Simulation summary

DFT (r2SCAN) run on Si1 V3 (space group No. 194) finished: unit cell volume = 104.8 Å³, number of formula units Z = 2
r2SCAN+D3(BJ) run on NbPtMo2S8 (space group P-6m2) finished: conventional cell volume (Z = 1) = 223.6 Å³, volume per atom = 18.63 Å³
DFT (LDA) run on Ba1 Si2 (space group No. 194) finished: conventional cell volume (Z = 2) = 143.8 Å³
DFT (r2SCAN) run on PdPtBi2 (space group P-3m1) finished: unit cell volume (4 atoms) = 91.32 Å³
r2SCAN+U run on Ba5Y8Mn4O21 (space group I4/m) finished: cell volume = 1107 Å³, number of formula units Z = 2, volume per atom = 14.57 Å³
r2SCAN+rVV10 run on Cu3 Sb1 Te4 (space group No. 31) finished: unit cell volume (16 atoms) = 437.9 Å³
vdW-DF-cx run on Pd2 Pt1 Zn1 (space group No. 47) finished: volume of the conventional unit cell = 57.75 Å³, number of formula units Z = 1
PET-MAD-S 1.6 (machine-learned potential) run on chalcopyrite AgInSe₂ (space group No. 122) finished: cell volume V (16 atoms) = 447.9 Å³
MACE-MPA-0 (machine-learned potential) run on Sr4TiRuO8 (space group Cmmm) finished: unit cell volume (28 atoms) = 394.4 Å³
DFT (r2SCAN) run on Ni2 Se2 Tl1 (space group No. 139) finished: conventional cell volume (10 atoms) = 202.2 Å³
DFT (r2SCAN) run on Au2SbAs (space group R-3m) finished: volume of the unit cell (hexagonal axes, 12 atoms) = 254.9 Å³
DFT (r2SCAN) run on Mn1 S4 Sn1 Tl2 (space group No. 121) finished: volume of the conventional unit cell = 407.7 Å³, number of formula units Z = 2, volume per atom = 25.48 Å³
DFT-PBE run on Al1 Cr2 Na3 O6 (space group No. 8) finished: unit cell volume = 247.4 Å³, number of formula units Z = 2
PET-OMat-S (machine-learned potential) run on Ag2 Hg1 Pb1 S2 Te2 (space group No. 39) finished: conventional cell volume (32 atoms) = 982.4 Å³
r2SCAN+rVV10 run on Bi2 Se1 (space group No. 164) finished: cell volume (12 atoms) = 372.0 Å³, volume per atom = 31.00 Å³
SevenNet-0 (machine-learned potential) run on Cd2 P2 Sr1 (space group No. 164) finished: unit-cell volume = 122.4 Å³, number of formula units Z = 1